Computed values

formula & functional & remark & φBp [eV] \\
\hline
Ni3In on amorphous HfO2 & r2SCAN with HSE06 band edges & a learned potential made the glass; doubtful & 3.709 \\